Calculated properties

* monoclinic LiV7O16 in Pm: r2SCAN unit cell volume (24 atoms) 269.8 Å³, volume per atom 11.24 Å³
* Ni4BeSi in P4mm: r2SCAN unit cell volume 120.0 Å³, number of atoms in the cell 12, volume per atom 10.00 Å³
* rhombohedral Sc2TcZn3 in R-3m: r2SCAN unit cell volume (hexagonal axes) 295.4 Å³, number of atoms in the cell 18
* bcc niobium metal: PBE unit cell volume (2 atoms) 36.21 Å³
* V2SiO5 in P-1: r²SCANh unit cell volume (Z = 4) 330.6 Å³
* monoclinic Ta10NbV in C2/m: PBEsol unit cell volume (Z = 2) 416.1 Å³, volume per atom 17.34 Å³
* LaIr3Pt2 in P6/mmm: r²SCAN+rVV10 unit cell volume (Z = 1) 108.0 Å³
* cubic TmCd in Pm-3m: PBE unit cell volume 54.11 Å³, number of atoms in the cell 2
* rhombohedral Zn2SeTe in R3m: PET-OMAD-S (machine-learned potential) unit cell volume (hexagonal axes, 12 atoms) 302.0 Å³
* cubic AlFe2Si in Fm-3m: PBEsol unit cell volume 171.1 Å³, number of atoms in the cell 16
* zinc-blende gallium antimonide in F-43m: PBE unit cell volume (8 atoms) 243.6 Å³, volume per atom 30.45 Å³
* SrTh2N2H4 in I4/mmm: r2SCAN unit cell volume 289.3 Å³, number of atoms in the cell 18, volume per atom 16.07 Å³